First-principles data

1. VAu2 in contact with 6H-SiC(000-1): r²SCAN with HSE06 band edges (remark: this method failed its lab check) electron barrier height 0.68 eV, hole barrier height 2.23 eV
2. KLaS4V [P-1, #2]: HSE06 calculated Eg (direct) 1.84 eV
3. MgO2Zn(1 0 0) surface [Pna2_1, #33], t_film = 5.7 Å: HSE06 VBM depth below vacuum 6.69 eV
4. Co2Ti3W(PO4)6 [R3]: r²SCAN+U calculated Eg (direct) 0.97 eV, calculated band gap including spin-orbit coupling 0.97 eV
5. Co3Fe3Mn [Fmm2, #42], uniaxially strained by +2.4% along [010]: PBEsol+DMFT largest long-lived d-shell local moment in the paramagnetic state 3.038 μ_B, largest instantaneous d-shell magnetic moment 3.348 μ_B
6. Al2GeMgN4 [I-42m, #121]: r2SCAN mean atomic volume 11.0 Å³ per atom
7. SrLaGaO4 [I4mm], Ga on La's site: r²SCAN with HSE06 band edges charge-state transition level (+1/0) referenced to the VBM 0.87 eV, charge-state transition level (+1/0) under the CBM 3.92 eV, charge-state transition level (0/-2) referenced to the VBM 3.67 eV, charge-state transition level (0/-2) under the CBM 1.12 eV
8. Rh2Y2Zn(0 1 0) surface [C2/c, #15], t_film = 5.3 Å: WC electronic density of states near the Fermi level (within about 0.2 eV) 0.569 states/eV per atom
9. AuPd2Tl [Fm-3m, #225]: LDA electronic density of states near the Fermi level (within about 0.4 eV) 0.424 states/eV per atom
10. AuNi4 [I4/m, #87]: r2SCAN magnetic moment 0.58 μB/atom
11. BiGd3O7 [Cmcm, #63], absolute temperature 300 K: r2SCAN median phonon MFP for thermal transport 22 nm, median group velocity of heat-carrying phonons 2.7 km s⁻¹, median relaxation time of heat-carrying phonons 5.8 ps
12. Ti3Pt on O-terminated diamond(111): r2SCAN interfacial energy -6.12 J/m²